Simulation summary

Task: estimate the r2SCAN + spin-orbit coupling result for Ni2W(CN)8 (space group I4/mcm, #140) (remark: The undoped crystal's own electrons and holes change the coefficient by 10 μV/K or more up to 10¹⁸ per cm³ at 900 K, and the second set's often at heavier doping and lower temperature too. Those values hang on the gap, and on giving electrons and holes the same relaxation time. r2SCAN usually makes a gap too narrow).
Answer: intrinsic Seebeck coefficient at 600 K with DOS scattering 602 μV/K and intrinsic Seebeck coefficient at 900 K with DOS scattering 427 μV/K

Task: estimate the r2SCAN+U result for Mg5NiO6 (space group C2/m, #12).
Answer: energy above the hull (EAH) 4 meV atom⁻¹ and density ρ 4.13 g/cm3